Q: What does r2SCAN with spin–orbit coupling give for PtCdMgO4 (space group Imma)?
A: The valence spin splitting is 0.00 meV, the valence spin splitting coefficient α is 0.00 eV Å, the conduction spin splitting is 0.00 meV and the conduction spin splitting coefficient α is 0.00 eV Å.

Q: What does r2SCAN give for Al3Mn4Ti (space group P4/mmm)?
A: The states at the Fermi level is 0.52 per eV per atom.

Task: estimate the r2SCAN+rVV10 result for Ag2K3CsSb2 (space group Pm).
Answer: electrons per atom (filled shells, Sb 5s) 1.7, band centre from the valence band top (filled shells, Sb 5s) -8.02 eV, electrons per atom (filled shells, Sb 5p) 4.5 and band centre from the valence band top (filled shells, Sb 5p) -0.81 eV

Q: What does r2SCAN give for RbLiF2 (space group C2/c)?
A: The hole mass (at 17° from c) is 15 m_e and the hole mass (at 17° from the normal to the bc plane) is 24 m_e.

Task: estimate the r2SCAN+rVV10 result for cubic Ag2O(110)/hexagonal SrCuAs(10-12).
Answer: work of separation 2.12 J/m², shortest distance across 1.90 Å and interface dipole 1.32 eV

Task: estimate the PBEsol result for Cs2TcF6 (space group P-3m1) (+0.75% shear strain between [1-100] and [0001]) (remark: doubtful: the average over energy may be far from the value at the Fermi level itself, and can even change the other way).
Answer: density of states within about 0.2 eV of the Fermi level 1.816 states/eV per atom

Task: estimate the vdW-DF-cx result for ZrSb (space group Cmcm).
Answer: calculated band gap 0.00 eV

Task: estimate the HSE06 result for TaRuPb2O6 (space group P4/mmm) (biaxially strained by +2% in the (110) plane).
Answer: magnetic moment 0.10 μB/atom

Q: What does LDA give for NaLi2AcP2 (space group P-3m1) (-3% biaxial strain in the (0001) plane)?
A: The energy relative to the unstrained cell is 15.25 meV/atom and the mean in-plane stress, positive in tension is -4.337 GPa.

Task: estimate the r2SCAN result for Fe4Ta (space group I4/m).
Answer: permittivity at 633 nm (ε1) 5.1 and permittivity at 633 nm (ε2) 23

Task: estimate the LDA result for CuLaP2 (space group I-4m2).
Answer: volume 18.3 Å³/atom

Task: estimate the DD-RSH-CAM result for a K-for-Ba substitution (K_Ba) in In2Ba3O6 (space group I4/mmm) (4e site (0, 0, 0.18)) (remark: further charges may be stable).
Answer: transition level above valence band (0/-1) 0.96 eV and transition level below conduction band (0/-1) 2.14 eV

Q: What does MS-PBEl give for an Ag-for-Cu substitution (Ag_Cu) (site 2 of 5) in Cu10ZrSr (space group Pmmm) (on 1 of 20 sublattice sites)?
A: The density of states within about 0.4 eV of the Fermi level is 0.525 states/eV per atom.

Task: estimate the r2SCAN+rVV10 result for rhombohedral Ti2O3(01-12)/tetragonal Si3Ge(112) [diamond structure (110)].
Answer: shortest distance across 1.75 Å and interface dipole -1.82 eV

Q: What does r2SCAN+rVV10 give for MnCuP2S6 (space group C2)?
A: The energy above hull is 25 meV/atom, the cohesive energy is 3.78 eV/atom and the density is 3.14 g/cm³.

Q: What does r2SCAN give for GeSi15 (space group P1)?
A: The nearest neighbours (Si–Si) is 2.35 Å and the nearest neighbours (Ge–Si) is 2.39 Å.

Q: What does r2SCAN give for Rh2Cr2C (space group R-3m)?
A: The largest atomic moment is 1.02 μB, the magnetisation is 0.00 T, the size of the spin polarisation at Fermi level is 0.00 % and the lead of parallel spins over the best other order is -38 meV per magnetic atom.

Task: estimate the r2SCAN result for YRaLiO3 (space group Cmcm).
Answer: field gradient Vzz (Y) 7.42 ×10²¹ V/m² and field gradient's asymmetry (Y) 0.03

Task: estimate the r2SCAN result for InMgCa (space group P4/nmm).
Answer: formation energy -0.41 eV/atom

Task: estimate the HSE06 result for a disordered solid solution of Mg0.25Zn0.75SiP2 (space group I-42d).
Answer: calculated band gap 2.00 eV

Q: What does r2SCAN+rVV10 give for the Sn2CaF6(010) surface (space group P-1) (F-terminated, with SnF beneath)?
A: The surface energy is 0.34 J/m2.

Q: What does r2SCAN give for SnZnLi2S4 (space group Pmn21)?
A: The magnetic moment is 0.00 μB/atom.

Task: estimate the r2SCAN result for NbCuO3 (space group R3c).
Answer: electronic permittivity by r2SCAN 9.97

Q: What does r2SCAN give for the (010) surface of BaBiO2Cl (space group Cmcm) (ending in Cl over Ba)?
A: The tensile surface stress averaged over directions is -0.3 N/m.

Q: What does PBEsol+SOC give for Zr2CoAs2 (space group P63/mmc)?
A: The magnetic moment is 0.11 μB/atom.

Q: What does HSE06 give for a Cl-for-O substitution (Cl_O) in Fr3LuP2O8 (space group P-3m1) (crystallographic site 2d, x/a = 1/3, y/b = 2/3, z/c = 0.87) (remark: further charges may be stable)?
A: The transition level above valence band (+1/-1) is 3.83 eV and the transition level below conduction band (+1/-1) is 2.26 eV.

Task: estimate the PBEsol result for Al2ZnO4 (space group P-42m).
Answer: bulk modulus 119 GPa
Experimentally, Al2ZnO4 (Fd-3m) has a bulk modulus of 201.7 GPa.

Q: What does r2SCAN give for Al3Pt2Rh (space group P4/mmm)?
A: The states at the Fermi level is 0.34 per eV per atom.

Task: estimate the r2SCAN result for the CuMgP(11-20) surface (space group P63mc) (7.9 Å thick film).
Answer: surface ionization energy 4.30 eV

Q: What does DD-RSH-CAM give for an Al-for-Ge substitution (Al_Ge) (site 2 of 2) in Ge2ZrTiO6 (space group R3m) (on 1 of 6 sublattice sites)?
A: The calculated widest gap near the Fermi level is 2.117 eV, the calculated gap between filled and empty levels is 2.117 eV, the net spin moment of the cell is 1 μB and the largest spin moment on one atom is 0.293 μB.

Task: estimate the HSE03 result for a sheet of MnSeTe (two layers, turned 180°, Se over Se).
Answer: density of states within about 0.2 eV of the Fermi level 0.318 states/eV per atom, spin polarisation near the Fermi level 74.54 % and largest spin moment on one atom 3.900 μB

Task: estimate the r2SCAN+rVV10 result for Sn2InBi3Se8 (space group C2/m) (T = 300 K).
Answer: lattice thermal conductivity (a) 0.88 W/(m K), lattice thermal conductivity (b) 1.6 W/(m K) and lattice thermal conductivity (c) 0.65 W/(m K)